With r2SCAN+rVV10, we obtain for orthorhombic RaAgAmSe₃ (space group Cmcm) a bandgap calculated with spin–orbit coupling (SOC) of 0.00 eV.
Calculations on tetragonal Rh₄PtIn₅ (space group P4/mmm) with r2SCAN meta-GGA yield a bandgap calculated with spin–orbit coupling (SOC) of 0.00 eV.
Calculations on cubic MgIrPdZn (space group F4̄3m) with r2SCAN meta-GGA yield a bandgap calculated with spin–orbit coupling (SOC) of 0.00 eV.
With HSE06 hybrid DFT, we obtain for a chemically disordered alloy of HgS₁₋ₓTeₓ (x = 0.762) (space group P3₂21) a bandgap calculated with spin–orbit coupling (SOC) of 1.18 eV, a calculated smallest valence-to-conduction band separation at the same k-point of 1.37 eV and a calculated bandgap bowing coefficient b of 0.30 eV.
Calculations on monoclinic Ta₂FePt₆ (space group C2/m) with r2SCAN meta-GGA yield a bandgap calculated with spin–orbit coupling (SOC) of 0.00 eV.
With HSE06 hybrid DFT, we obtain for tetragonal Li₃Pt₂As (space group I4₁/amd) a bandgap calculated with spin–orbit coupling (SOC) of 0.00 eV.
With r2SCAN meta-GGA, we obtain for monoclinic BaSr₅Pt₃ (space group P2/m) a bandgap calculated with spin–orbit coupling (SOC) of 0.00 eV.
Calculations on monoclinic Dy₇InI₈Cl₁₆ (space group P2) with HSE06 hybrid DFT (remark: 4f levels left out) yield a bandgap calculated with spin–orbit coupling (SOC) of 3.37 eV.
With HSE06 hybrid DFT, we obtain for a chemically disordered alloy of ZnGeₓSi₁₋ₓAs₂ (x = 0.357) (space group I4̄2d) a bandgap calculated with spin–orbit coupling (SOC) of 1.58 eV.
Calculations on Y2InSn (space group Amm2) with r2SCAN meta-GGA yield a bandgap calculated with spin–orbit coupling (SOC) of 0.00 eV.
With r2SCAN meta-GGA, we obtain for tetragonal TiIr₃Al₂ (space group P4/mmm) a bandgap calculated with spin–orbit coupling (SOC) of 0.00 eV.
With HSE06 hybrid DFT, we obtain for orthorhombic Sn₂Se₂S (space group Immm) a bandgap calculated with spin–orbit coupling (SOC) of 0.00 eV.
With r2SCAN meta-GGA, we obtain for HfZrTiPd4As4 (space group Pm) a bandgap calculated with spin–orbit coupling (SOC) of 0.00 eV.
With HSE06 hybrid DFT, we obtain for HfZrAs2Te2 (space group Imm2) a bandgap calculated with spin–orbit coupling (SOC) of 0.00 eV.
Calculations on Ca2Ge2Sb (space group P4/mbm) with HSE06 hybrid DFT yield a bandgap calculated with spin–orbit coupling (SOC) of 0.00 eV.
With r2SCAN meta-GGA, we obtain for BaSrPdAu (space group F-43m) a bandgap calculated with spin–orbit coupling (SOC) of 0.00 eV.
Calculations on Rh3InSnSe2 (space group R-3m) with HSE06 hybrid DFT yield a bandgap calculated with spin–orbit coupling (SOC) of 0.00 eV.
Calculations on tetragonal La₂NiPt₃As₄ (space group P4̄m2) with HSE06 hybrid DFT yield a bandgap calculated with spin–orbit coupling (SOC) of 0.00 eV.
Calculations on orthorhombic Pd₂IrS₂ (space group Ibam) with HSE06 hybrid DFT yield a bandgap calculated with spin–orbit coupling (SOC) of 0.00 eV.
With r2SCAN meta-GGA, we obtain for tetragonal YbAu₂Si₂ (space group I4/mmm) a bandgap calculated with spin–orbit coupling (SOC) of 0.00 eV.
Calculations on triclinic Mg₄Fe₇In(SO₄)₈F₈ (space group P1̄) with r2SCAN+U yield a bandgap calculated with spin–orbit coupling (SOC) of 0.73 eV.
Calculations on orthorhombic MgInBi (space group Pnma) with HSE06 hybrid DFT yield a bandgap calculated with spin–orbit coupling (SOC) of 0.00 eV.
With HSE06 hybrid DFT, we obtain for a chemically disordered alloy of CdGe(As₁₋ₓPₓ)₂ (x = 0.375) (space group I4̄2d) a bandgap calculated with spin–orbit coupling (SOC) of 0.91 eV and a calculated bandgap bowing coefficient b of 0.16 eV.
With r2SCAN meta-GGA, we obtain for hexagonal Ni₆PtSb (space group P6̄m2) a bandgap calculated with spin–orbit coupling (SOC) of 0.00 eV.